{"compound": "Sr4SnPbO8", "space_group": "C2/m", "method": "RS-DDH", "theoretical minimum direct band gap [eV]": 4.283}
{"compound": "K3PuZr2Te6", "space_group": "C2/m", "method": "r2SCAN+rVV10", "nearest-neighbour Zr–Te distance [Å]": 2.96, "nearest-neighbour Pu–Te distance [Å]": 3.12, "nearest-neighbour K–Te distance [Å]": 3.37}
{"compound": "PtMn", "space_group": "R-3m", "method": "SCAN+rVV10", "remark": "not the ground state; doubtful", "density of states within about 0.2 eV of the Fermi energy [states/eV per atom]": 1.121, "Fermi-surface average of vF [10⁵ m/s]": 3.653}
{"compound": "U3Ir3Sb4", "space_group": "I-43d", "method": "r2SCAN", "mean U Bader volume [Å³]": 20.8, "mean Ir Bader volume [Å³]": 22.7, "mean Sb Bader volume [Å³]": 24.1}